DFT results

r2SCAN+rVV10 predicts that WSb2F (C2/m) has a total magnetic moment per atom of 0.0 μB/atom. r2SCANh gives ordered Cd0.25Zn0.75Se (P-43m) a total magnetic moment per atom of 0.0 μB/atom. DFT (r2SCAN) gives NiPt9Zn2 (P4/mmm) a total magnetic moment per atom of 0.0 μB/atom. DFT (r2SCAN) predicts that VFeSb (F-43m) has a total magnetic moment per atom of 0.0 μB/atom. DFT (r2SCAN) predicts that AuIr5Cr2 (I4/mmm) has a total magnetic moment per atom of 0.5 μB/atom. DFT (r2SCAN) predicts that Pt4Pd (R-3m) (remark: the magnetic order is undecided) has a total magnetic moment per atom of 0.3 μB/atom. r2SCAN+rVV10 gives Na2IrO6H6 (P-1) a total magnetic moment per atom of 0.0 μB/atom. DFT (r2SCAN) gives VAg2LiS4 (Pmn2_1) a total magnetic moment per atom of 0.0 μB/atom.